First-principles data

When Sc₃Mg₂Pd₃ (#193) is calculated with r²SCAN, the net moment is 0.00 μB per formula unit.
When KCu₂Rh₆O₁₂ (#12) is calculated with r²SCAN (remark: the magnetic order is undecided), the net moment is 3.00 μB per formula unit.
When MgCoGeO4 (Imma) is calculated with HSE06, the net moment is 0.00 μB per formula unit.
When CaCuP (#194) is calculated with r2SCAN+rVV10, the net moment is 0.00 μB per formula unit.